monoclinic Zr2CuZn2Al [No. 12] was studied in r²SCAN, where its density equals 6.81 g/cm³, its energy above competing phases equals 15 meV/atom, its cohesive energy equals 4.04 eV/atom and its states at Fermi level equals 0.50 per eV per atom.

monoclinic Mg3In2Te6 [No. 5] was studied in r2SCAN+rVV10, where its density equals 4.66 g/cm³, its energy above competing phases equals 17 meV/atom and its cohesive energy equals 3.09 eV/atom.